| Compound | Symmetry | Case | Functional | Remark | Conduction-band effective mass [m₀] |
|---|---|---|---|---|---|
| monoclinic Cs₂InSb | P2₁/m | -1% [010] uniaxial strain | AM05 | doubtful | 0.58 |
| tetragonal PbAcO₂Br | I4mm | - | r2SCAN+rVV10 | - | 0.44 |
| orthorhombic ordered Cs₀.₅Na₀.₅C | Pbcm | - | DFT (r2SCAN) | - | 0.85 |
| Mg4SnN4 | P-1 | - | DFT (r2SCAN) | - | 0.20 |
| monoclinic hafnium germanate | C2/m | - | DFT-PBEsol | - | 0.48 |
| tetragonal CsSrHF₂ | P4/mmm | - | DFT (r2SCAN) | - | 0.70 |
| hexagonal YTeH | P6₃/mmc | - | DFT (LDA) | - | 0.29 |
| monoclinic K₂Ag₂ThS₄ | C2/m | - | DFT-PBEsol | - | 0.57 |
| Cs2BaCl4 | Pbam | - | r2SCAN+rVV10 | - | 0.55 |
| rhombohedral LiLa₂FeO₆ | R3̄ | under biaxial strain of -3% in the (112̄0) plane, other dimensions fixed | hybrid DFT (HSE06) | not the ground state; doubtful | 1.41 |
| orthorhombic NaAs₃O₄I₂ | Amm2 | - | DFT-PBEsol | - | 0.25 |
| monoclinic LaYTa₂O₈ | P2 | (1,1) superlattice | r2SCAN-L | - | 1.76 |
| h-BN | P63/mmc | - | rSCAN | - | 0.54 |
| tetragonal sodium tetraiodoindate | I4̄ | - | DFT-PBEsol | doubtful: it relaxed to a cell whose proportions differ from the given one's by over 8% | 0.65 |
| orthorhombic Rb₂AgAuCl₅F | Fmm2 | - | DFT-PBEsol | - | 0.42 |
| tetragonal magnesium tetraphosphide | P4₁2₁2 | - | DFT (r2SCAN) | - | 1.20 |